DFT results

| Compound | Method | Remark | Result |
|---|---|---|---|
| OsAs2(101) covered by Mg3P2(100) | r2SCAN+rVV10 | - | interface separation energy 1.74 J/m2; shortest interatomic distance across the interface 2.25 angstrom; interface dipole Δ -0.58 eV |
| R-3m YOF(0001) on Pmn21 Ag3PS4(010) | r2SCAN+rVV10 | - | interface separation energy 0.372 J/m2; shortest interatomic distance across the interface 2.68 angstrom; interface dipole Δ -0.103 eV |
| PbSe(111) covered by Y3TaO7(110), coincidence cell 2 | r2SCAN+rVV10 | - | interface separation energy 0.483 J/m2; shortest interatomic distance across the interface 2.31 angstrom; interface dipole Δ -0.0720 eV |
| Pd(111)/rutile-structured TiO2(101) | r2SCAN+rVV10 | this method failed a lab check: a work of adhesion's change between two substrates | work of interfacial separation per unit area 1.21 J/m2; adhesion energy Wad (capped at twice the metal's surface energy) 1.21 J/m2; contact angle θ 111 deg |
| YFeO3(001) covered by Pt3Ge(112) | r2SCAN+rVV10 | this method failed a lab check: work of separation | interface separation energy 1.63 J/m2 |
| Ba2HfS4(001) covered by Au(111) | r2SCAN+rVV10 | this method failed a lab check: work of separation | interface separation energy 0.849 J/m2 |
| PdCu3(100) covered by WP2(010) | r2SCAN+rVV10 | - | interface separation energy 2.56 J/m2; shortest interatomic distance across the interface 2.17 angstrom; work function difference (WP2 minus PdCu3) 0.105 eV |
| NaBr(110) covered by rhombohedral Al2O3(0001) | r2SCAN+rVV10 | - | interface separation energy 1.01 J/m2; shortest interatomic distance across the interface 2.29 angstrom; interface dipole Δ -0.28 eV |
| MgAl2O4(111) covered by MgB9N(0001) | r2SCAN+rVV10 | - | interface separation energy 3.02 J/m2; shortest interatomic distance across the interface 1.62 angstrom; interface dipole Δ 3.76 eV |
| SrCaSn(100) covered by Ni2Si(001) | r2SCAN+rVV10 | this method failed a lab check: work of separation | interface separation energy 1.77 J/m2 |
| Fm-3m Li3Sb(110) on Fm-3m NaI(100), fit 2 | r2SCAN+rVV10 | - | interface separation energy 0.429 J/m2; shortest interatomic distance across the interface 2.93 angstrom; interface dipole Δ 1.28 eV |
| P63/mmc PdTe(10-10) on I4/mmm MoSi2(101) | r2SCAN+rVV10 | - | interface separation energy 1.86 J/m2; shortest interatomic distance across the interface 2.33 angstrom; work function difference (PdTe minus MoSi2) -0.16 eV |
| Fm-3m RbI(110) on Pnma YAlO3(100) | r2SCAN+rVV10 | - | interface separation energy 0.752 J/m2; shortest interatomic distance across the interface 2.89 angstrom; interface dipole Δ -0.667 eV |
| SrTiO3(110) covered by Co2FeSi(110) | r2SCAN+rVV10 | this method failed a lab check: work of separation | interface separation energy 1.36 J/m2 |
| P-62m SrP(10-10) on F-43m CdS(110) | r2SCAN+rVV10 | - | interface separation energy 1.03 J/m2; shortest interatomic distance across the interface 2.53 angstrom; interface dipole Δ -1.42 eV |
| Cu2CdSiS4(110) covered by Li3PO4(100) | r2SCAN+rVV10 | - | interface separation energy 0.376 J/m2; shortest interatomic distance across the interface 2.34 angstrom; interface dipole Δ -0.658 eV |